DFT results

Within DFT-PBEsol, GdAsO4 [I41/amd] (+3.38% shear strain between [110] and [001]) is found to have a maximum atom-resolved spin moment of 6.879 μB, a strain energy of 2.629 meV per atom and a shear stress σ_s of 1.852 GPa.

M-type gadolinium tantalate was studied in HSE12, where its maximum atom-resolved spin moment equals 6.945 μB.

Within B3LYP, AuBaF6Fe [C2] is found to have a maximum atom-resolved spin moment of 4.294 μB.

Within r2SCAN+SOC, LaCmBr3Cl3 [P-6] is found to have a maximum atom-resolved spin moment of 6.560 μB and a highest atom-resolved orbital moment m_L in absolute value of 0.189 μB.

Within DFT-HSE06, Co6BSi2 [P-62m] is found to have a maximum atom-resolved spin moment of 1.617 μB.